MgHfZn6 (P4/mmm)
functional: r²SCAN
unit cell volume (8 atoms): 126.9 Å³

La2Rh3Ge (R-3m)
functional: MACE-MPA-0 (machine-learned potential)
volume of the unit cell (hexagonal axes): 349.9 Å³
number of formula units Z: 3